Computed values

[DFT (PBEsol)] Ti2Sc3N3O4 (space group I-4m2): cell volume V = 268.1 Å³, number of atoms in the cell = 24